Calculated properties

rhombohedral Sr7Sn(BO3)6 [R-3, no. 148], free carriers (electrons) | r²SCAN with spin–orbit coupling | highest power factor over relaxation time (300 K): 3.2 ×10¹⁰ W/(m K² s) | highest power factor over relaxation time (600 K): 8.3 ×10¹⁰ W/(m K² s) | highest power factor over relaxation time (900 K): 13 ×10¹⁰ W/(m K² s)
tetragonal AgAlGeTe4 [I-4, no. 82], free carriers (electrons) | HSE06 with spin–orbit coupling | highest power factor over relaxation time (with a coefficient of at least 100 microvolt per K, 600 K): 6.7 ×10¹⁰ W/(m K² s) | highest power factor over relaxation time (with a coefficient of at least 100 microvolt per K, 900 K): 13 ×10¹⁰ W/(m K² s)
trigonal HgAsP [P3m1, no. 156], free carriers (electrons) | HSE06 with spin–orbit coupling | highest power factor over relaxation time (with a coefficient of at least 100 microvolt per K, 300 K): 11 ×10¹⁰ W/(m K² s) | highest power factor over relaxation time (with a coefficient of at least 100 microvolt per K, 600 K): 39 ×10¹⁰ W/(m K² s) | highest power factor over relaxation time (with a coefficient of at least 100 microvolt per K, 900 K): 96 ×10¹⁰ W/(m K² s)
vacancy-ordered double perovskite Cs2TeCl6, free carriers (electrons) | HSE06 with spin–orbit coupling | highest power factor over relaxation time (300 K): 14 ×10¹⁰ W/(m K² s) | highest power factor over relaxation time (600 K): 25 ×10¹⁰ W/(m K² s) | highest power factor over relaxation time (900 K): 26 ×10¹⁰ W/(m K² s)
orthorhombic Sr3SiO [Imma, no. 74], mobile holes (h⁺) | HSE06 with spin–orbit coupling | highest power factor over relaxation time (with a coefficient of at least 100 microvolt per K, 300 K): 7.4 ×10¹⁰ W/(m K² s)
RbCa2Nb3O10 [P4/mmm], electrons | r²SCAN with spin–orbit coupling | highest power factor over relaxation time (300 K): 6.6 ×10¹⁰ W/(m K² s) | highest power factor over relaxation time (600 K): 18 ×10¹⁰ W/(m K² s) | highest power factor over relaxation time (900 K): 29 ×10¹⁰ W/(m K² s)
BaCaSiS4 [P21/m], electrons | HSE06 with spin–orbit coupling | highest power factor over relaxation time (300 K): 4.1 ×10¹⁰ W/(m K² s) | highest power factor over relaxation time (600 K): 12 ×10¹⁰ W/(m K² s) | highest power factor over relaxation time (900 K): 22 ×10¹⁰ W/(m K² s)
monoclinic Cu2Nb8O21 [C2/m, no. 12], free carriers (electrons) | HSE06 with spin–orbit coupling | highest power factor over relaxation time (300 K): 11 ×10¹⁰ W/(m K² s) | highest power factor over relaxation time (600 K): 13 ×10¹⁰ W/(m K² s) | highest power factor over relaxation time (900 K): 14 ×10¹⁰ W/(m K² s)
beta-MgSO4, mobile holes (h⁺) | r²SCAN with spin–orbit coupling | highest power factor over relaxation time (300 K): 15 ×10¹⁰ W/(m K² s) | highest power factor over relaxation time (600 K): 26 ×10¹⁰ W/(m K² s) | highest power factor over relaxation time (900 K): 29 ×10¹⁰ W/(m K² s)
rhombohedral ordered Ba0.5Ca0.5Te [R-3m, no. 166], mobile holes (h⁺) | HSE06 with spin–orbit coupling | highest power factor over relaxation time (300 K): 5.0 ×10¹⁰ W/(m K² s) | highest power factor over relaxation time (600 K): 14 ×10¹⁰ W/(m K² s) | highest power factor over relaxation time (900 K): 26 ×10¹⁰ W/(m K² s)
cubic Zn4B6O12S [I-43m, no. 217], free carriers (electrons) | r²SCAN with spin–orbit coupling | highest power factor over relaxation time (300 K): 2.9 ×10¹⁰ W/(m K² s) | highest power factor over relaxation time (600 K): 7.9 ×10¹⁰ W/(m K² s) | highest power factor over relaxation time (900 K): 14 ×10¹⁰ W/(m K² s)
monoclinic ZnGeN2 [P2_1/c, no. 14], mobile holes (h⁺) | r²SCAN with spin–orbit coupling | highest power factor over relaxation time (300 K): 11 ×10¹⁰ W/(m K² s) | highest power factor over relaxation time (600 K): 29 ×10¹⁰ W/(m K² s) | highest power factor over relaxation time (900 K): 43 ×10¹⁰ W/(m K² s)
monoclinic Bi14O16(SeO4)5 [C2, no. 5], mobile holes (h⁺) | r²SCAN with spin–orbit coupling (remark: The holes are so heavy that they may hop rather than move in bands, which the calculation assumes) | highest power factor over relaxation time (300 K): 2.8 ×10¹⁰ W/(m K² s) | highest power factor over relaxation time (600 K): 3.6 ×10¹⁰ W/(m K² s) | highest power factor over relaxation time (900 K): 4.1 ×10¹⁰ W/(m K² s)
zinc-blende GaP [F-43m], electrons | HSE06 with spin–orbit coupling | highest power factor over relaxation time (300 K): 16 ×10¹⁰ W/(m K² s) | highest power factor over relaxation time (600 K): 62 ×10¹⁰ W/(m K² s) | highest power factor over relaxation time (900 K): 130 ×10¹⁰ W/(m K² s)
orthorhombic Ba5P2O2 [Ima2, no. 46], free carriers (electrons) | HSE06 with spin–orbit coupling | highest power factor over relaxation time (with a coefficient of at least 100 microvolt per K, 300 K): 2.3 ×10¹⁰ W/(m K² s) | highest power factor over relaxation time (with a coefficient of at least 100 microvolt per K, 600 K): 12 ×10¹⁰ W/(m K² s)
hexagonal InMo3Se3 [P6_3/m, no. 176], free carriers (electrons) | HSE06 with spin–orbit coupling | highest power factor over relaxation time (600 K): 4.3 ×10¹⁰ W/(m K² s) | highest power factor over relaxation time (900 K): 4.9 ×10¹⁰ W/(m K² s)
MgHg2CdSe4 [I-42m], holes | r²SCAN with spin–orbit coupling (remark: The undoped crystal's own electrons and holes change the coefficient by 10 μV/K or more up to 10¹⁸ per cm³ at 600 K and up to 10¹⁹ at 900 K, and the second set's often at heavier doping and lower temperature too. Those values, of which some even have their sign reversed, hang on the gap, and on giving electrons and holes the same relaxation time. r2SCAN usually makes a gap too narrow. HSE06 gives these bands a gap of 1.03 eV) | highest power factor over relaxation time (with a coefficient of at least 100 microvolt per K, 300 K): 7.3 ×10¹⁰ W/(m K² s)
In8As7P [F-43m], holes | HSE06 with spin–orbit coupling | highest power factor over relaxation time (with a coefficient of at least 100 microvolt per K, 300 K): 5.4 ×10¹⁰ W/(m K² s) | highest power factor over relaxation time (with a coefficient of at least 100 microvolt per K, 600 K): 24 ×10¹⁰ W/(m K² s)
tetragonal Sr2MgMoO6, mobile holes (h⁺) | r²SCAN with spin–orbit coupling | highest power factor over relaxation time (300 K): 30 ×10¹⁰ W/(m K² s) | highest power factor over relaxation time (600 K): 54 ×10¹⁰ W/(m K² s) | highest power factor over relaxation time (900 K): 64 ×10¹⁰ W/(m K² s)
SrCa3Sn4O12 [Pm], holes | r²SCAN with spin–orbit coupling | highest power factor over relaxation time (300 K): 10 ×10¹⁰ W/(m K² s) | highest power factor over relaxation time (600 K): 16 ×10¹⁰ W/(m K² s) | highest power factor over relaxation time (900 K): 18 ×10¹⁰ W/(m K² s)
rhombohedral Ag3NSeO3 [R3c, no. 161], mobile holes (h⁺) | r²SCAN with spin–orbit coupling (remark: The undoped crystal's own electrons and holes change the coefficient by 10 μV/K or more up to 10¹⁹ per cm³ at 900 K, and the second set's often at heavier doping and lower temperature too. Those values, of which some even have their sign reversed, hang on the gap, and on giving electrons and holes the same relaxation time. r2SCAN usually makes a gap too narrow. HSE06 gives these bands a gap of 1.84 eV) | highest power factor over relaxation time (300 K): 20 ×10¹⁰ W/(m K² s) | highest power factor over relaxation time (600 K): 25 ×10¹⁰ W/(m K² s) | highest power factor over relaxation time (900 K): 28 ×10¹⁰ W/(m K² s)
monoclinic CaSn5Te6 [C2/m, no. 12], mobile holes (h⁺) | r²SCAN with spin–orbit coupling (remark: The undoped crystal's own electrons and holes change the coefficient by 10 μV/K or more up to 10¹⁸ per cm³ at 600 K and up to 10¹⁹ at 900 K, and the second set's often at heavier doping and lower temperature too. Those values hang on the gap, and on giving electrons and holes the same relaxation time. r2SCAN usually makes a gap too narrow. HSE06 gives these bands a gap of 0.51 eV) | highest power factor over relaxation time (300 K): 13 ×10¹⁰ W/(m K² s) | highest power factor over relaxation time (600 K): 40 ×10¹⁰ W/(m K² s) | highest power factor over relaxation time (900 K): 66 ×10¹⁰ W/(m K² s)
monoclinic ordered Hg0.5Zn0.5Te [Cm, no. 8], mobile holes (h⁺) | HSE06 with spin–orbit coupling | highest power factor over relaxation time (300 K): 4.5 ×10¹⁰ W/(m K² s) | highest power factor over relaxation time (600 K): 15 ×10¹⁰ W/(m K² s) | highest power factor over relaxation time (900 K): 29 ×10¹⁰ W/(m K² s)
tetragonal CuZn2AlS4 [I-42m, no. 121], mobile holes (h⁺) | HSE06 with spin–orbit coupling | highest power factor over relaxation time (300 K): 18 ×10¹⁰ W/(m K² s) | highest power factor over relaxation time (600 K): 46 ×10¹⁰ W/(m K² s) | highest power factor over relaxation time (900 K): 63 ×10¹⁰ W/(m K² s)